DFT results

SnSe2 [No. 166] by revM06 -> calculated direct band gap 2.851 eV [measured: SnSe2 (phase not stated): smallest direct gap 1.97 eV (single crystal, 77 K, allowed direct transitions, n-type, optical absorption)]
Sc2MoO6 [No. 121] by hybrid DFT (HSE06) -> calculated direct band gap 4.911 eV
CdAl4As2P2S [Pm], +1.5% biaxial strain in the (001) plane by HSEsol -> calculated direct band gap 2.290 eV
TiZrSnSe6 [No. 149] by r2SCAN+rVV10 (remark: doubtful: the gap is so narrow that the bands may be crossed or inverted) -> calculated direct band gap 0.311 eV
chalcopyrite ZnGeAs2 by r2SCAN0 -> calculated direct band gap 1.768 eV [measured: band gap 1.15 eV]
C17H15NO4 [P1], at 4.5 GPa by DD-RSH-CAM -> calculated direct band gap 4.503 eV
Rb2TiF6 [No. 225], in the Cs2TiF6 lattice by B3PW91 -> calculated direct band gap 7.484 eV, median optical transition energy 15.15 eV
YNbO4 [No. 13] by evGW0@r2SCAN -> calculated direct band gap 5.830 eV [measured: YNbO4 (C2/c): band gap 4.1 eV]